Simulation summary

Compound & Space group & System & Functional & Remark & Result & experiment \\
\hline
Y$_3$CuSiS$_7$ & P6$_3$ & V$_\text{S}$, site 6c at 0.11 0.58 0.74, in the growth that favours it most & r²SCAN with HSE06 band edges & further charges may be stable & formation energy (E$_F$ = E$_g$/2) 1.68 eV & - \\
BeMg$_4$S$_4$Te & R3m & - & HSEsol & - & electron effective mass 0.26 m₀ & - \\
NaP4N7 & C2/c & - & r2SCAN & - & ΔH$_f$ -0.61 eV/atom & - \\
intermetallic PuRu$_2$Sn & Fm$\bar{3}$m & - & r2SCAN & - & cohesive energy per atom 5.06 eV/atom; density 13.08 g/cm³; ΔH$_f$ (incl. SOC) -0.344 eV/atom & - \\
Sc$_2$GeSe & R$\bar{3}$m & - & r2SCAN & - & ΔH$_f$ -1.43 eV/atom & - \\
Be(BH$_4$)F & Cmc2$_1$ & - & HSE06 & - & calculated VBM–CBM gap 7.72 eV & - \\
Rb3As2Cl9 & P-3m1 & - & r²SCAN+rVV10 & - & chlorine 3p band centre (filled states only, valence band top at zero) -2.64 eV & - \\
c-BN(110) with a ZrCr$_2$ overlayer & - & - & r²SCAN with HSE06 band edges & this method failed its lab check & electron Schottky barrier 3.35 eV; hole Schottky barrier 2.43 eV & - \\
intermetallic Pd$_5$Sn & C2/m & - & r2SCAN & - & reflectivity for light of wavelength 450 nm 57 %; reflectivity for light of wavelength 550 nm 62 %; reflectivity for light of wavelength 633 nm 64 %; reflectivity for light of wavelength 650 nm 64 % & - \\
chromium manganese phosphide CrMnP & Pnma & - & r2SCAN & - & Cr 3d contribution to N(E$_F$) in states per eV per Cr atom 0.45; Mn 3d contribution to N(E$_F$) in states per eV per Mn atom 0.56; P 3p contribution to N(E$_F$) in states per eV per P atom 0.086 & - \\
Ti$_8$SnGeN$_4$O$_2$ & Imm2 & -3.6% biaxial strain in the (001) plane & r2SCAN & - & DOS within ~0.4 eV of E$_F$ 0.473 states/eV per atom; ⟨σ$_∥$⟩ (tension positive) -15.24 GPa & - \\
cesium lanthanum scandium selenide Cs$_3$La$_2$ScSe$_6$ & C2/m & - & r²SCAN+rVV10 & - & electron effective mass 0.62 m₀ & - \\
schmitterite (UTeO5) & Pbcm & - & r²SCAN+rVV10 shifted to the HSE06 gap & - & n (E ∥ a, λ = 589 nm) 2.07; b-axis refractive index at 589 nm 2.13; RI at 589 nm (along c) 2.16 & UTeO5 (schmitterite, Pca21): refractive index = 2.05 (at 589 nm, middle principal value); UTeO5 (schmitterite): refractive index = 2.05 (single crystal, at 589 nm, middle principal value) \\
Cu2ZnGa2Se3S2 & Cm & - & rSCAN & - & optical transition energy (median) 5.095 eV & - \\
Ibam SiS$_2$(010)/Cmc2$_1$ BaZnF$_4$(010) & - & - & r²SCAN+rVV10 with HSE06 band edges & - & VBM of SiS$_2$ relative to BaZnF$_4$ 2.06 eV; CBM of SiS$_2$ relative to BaZnF$_4$ -1.23 eV & - \\
Ba$_{24}$W$_7$TeO$_{48}$ & Fm$\bar{3}$m & - & HSE06 & - & ΔH$_f$ -2.58 eV/atom & - \\
YPdPtSn & F-43m & - & r2SCAN & - & Y 4d contribution to N(E$_F$) in states per eV per Y atom 0.47; Pd 4d contribution to N(E$_F$) in states per eV per Pd atom 0.29; Pt 5d contribution to N(E$_F$) in states per eV per Pt atom 0.28; Sn 5s contribution to N(E$_F$) in states per eV per Sn atom 0.044; Sn 5p contribution to N(E$_F$) in states per eV per Sn atom 0.48 & - \\
orthorhombic NaTaO3 & Pnma & at 600 K & r2SCAN & - & median mean free path of heat-carrying phonons 3.0 nm; median v$_g$ (heat carriers) 2.9 km s⁻¹; median τ$_{ph}$ (heat carriers) 0.99 ps & - \\
MgAl2O4 spinel & Fd-3m & +2% uniaxial strain along [110] & rigid-ion Morse (force field) & - & total energy per atom referenced to zero strain 2.448 meV/atom; uniaxial stress σ (positive in tension) 4.106 GPa & - \\
silver gold fluoride Ag$_5$AuF$_8$ & I$\bar{4}$ & - & r2SCAN & - & ⟨q$_{Bader}$⟩(Ag) 0.79 e; ⟨q$_{Bader}$⟩(Au) 1.45 e; ⟨q$_{Bader}$⟩(F) -0.67 e & - \\
iron palladium antimonide Fe$_2$Pd$_8$Sb & C2/m & - & r2SCAN & - & volume per atom 15.1 Å3/atom & - \\
ordered ZnGa$_{2.5}$Al$_{2.5}$ & C2/m & - & r2SCAN & - & ⟨q$_{Bader}$⟩(Zn) -0.62 e; ⟨q$_{Bader}$⟩(Ga) -0.52 e; ⟨q$_{Bader}$⟩(Al) 0.77 e & - \\
MgAl2Te2Se2 & C2 & holes & r²SCAN + spin-orbit coupling & - & S at carrier concentration 1e+18 cm⁻³ and T = 600 K 696 μV/K; S at carrier concentration 1e+19 cm⁻³ and T = 600 K 498 μV/K; S at carrier concentration 1e+20 cm⁻³ and T = 600 K 304 μV/K; S at carrier concentration 1e+21 cm⁻³ and T = 600 K 120 μV/K & - \\
intermetallic Nd$_8$CoGa$_3$ & P6$_3$mc & - & r2SCAN & metallic, and in good metals electrons carry most of the heat & ratio of bulk to shear moduli (K/G) 2.70; v$_l$ 3.13 km s⁻¹; sound velocity v$_T$ (shear mode) 1.56 km s⁻¹; Debye velocity 1.75 km s⁻¹; Debye characteristic temperature 172 K; minimum phonon thermal conductivity 0.38 W m-1 K-1 & - \\
rubidium nickel fluoride Rb$_3$NiF$_7$ & P4/mbm & - & r²SCAN+U & - & E$_{hull}$ 4 meV/atom; density 4.05 g/cm³ & - \\
barium tin oxide Ba$_3$Sn$_2$O$_7$ & Cmmm & holes & r²SCAN + spin-orbit coupling & - & S at carrier concentration 1e+18 cm⁻³ and T = 300 K 640 μV/K; S at carrier concentration 1e+19 cm⁻³ and T = 300 K 442 μV/K; S at carrier concentration 1e+20 cm⁻³ and T = 300 K 254 μV/K; S at carrier concentration 1e+21 cm⁻³ and T = 300 K 134 μV/K & - \\
intermetallic FeRh$_3$Pt$_{12}$ & P4/mmm & - & r²SCAN + spin-orbit coupling & - & magnetization due to electron spin 0.47 T & - \\
NaSr3SbO6 & R-3c & at 600 K & r2SCAN & - & 50% thermal conductivity accumulation frequency at 100 nm grain size 72 cm⁻¹; 90% thermal conductivity accumulation frequency at 100 nm grain size 221 cm⁻¹ & - \\
niobium aluminum boride NbAlB$_4$ & Immm & - & r2SCAN & - & compression modulus 241 GPa & - \\
Ca3In2O6 & Cmcm & no spin & r2SCAN & - & ΔH$_f$ -2.57 eV/atom & - \\
intermetallic MnPd$_7$ & Fm$\bar{3}$m & V$_\text{Mn}^{0}$, 32-atom cell & r2SCAN & not the ground state; doubtful & M$_{tot}$ per cell 23.91 μ_B & - \\
Fm$\bar{3}$m BaTe(100)/P4/mbm KAlF$_4$(001) interface & - & - & r²SCAN+rVV10 & - & separation work 0.250 J m⁻²; minimum atom–atom distance between film and substrate 3.37 Å; interface dipole potential 0.720 eV & - \\